YInTe4 (I4/mcm, No. 140) by r2SCAN+rVV10 => cell volume (Z = 4) 782.9 Å³
Tl4Mn3InF12 (Im-3m, No. 229) by r2SCAN+U => cell volume V 637.6 Å³, number of formula units Z 2, volume per atom 15.94 Å³